First-principles data

formula  symmetry  system  functional  remark  result
Y3MgRh3Zn2  No. 38  -  DFT (r2SCAN)  -  plasma energy (a) 3.9 eV; plasma energy (b) 3.4 eV; plasma energy (c) 3.6 eV
amorphous ZrO2  -  Mo on Zr's site, mean over sites, Fermi level at the valence band's top, against bcc Mo and ω-Zr  DFT (r2SCAN)  the same calculation in HSE06 failed its lab check; a learned potential made the glass  formation energy (charge +2) 1.65 eV; formation energy (charge +1) 3.43 eV; formation energy (charge 0) 5.75 eV; formation energy (charge -1) 8.72 eV
RhPtCuIn  No. 216  -  DFT (r2SCAN)  -  states at the Fermi level per eV per atom of its element (Rh 4d) 0.45; states at the Fermi level per eV per atom of its element (Pt 5d) 0.17; states at the Fermi level per eV per atom of its element (Cu 3d) 0.14; states at the Fermi level per eV per atom of its element (In 5s) 0.027; states at the Fermi level per eV per atom of its element (In 5p) 0.12
BaH2SiP4O14  No. 2  p-type carriers  r2SCAN + SOC  The holes are so heavy that they may hop rather than move in bands, which the calculation assumes  highest power factor over relaxation time (300 K) 9.4 ×10¹⁰ W/(m K² s); highest power factor over relaxation time (600 K) 9.6 ×10¹⁰ W/(m K² s)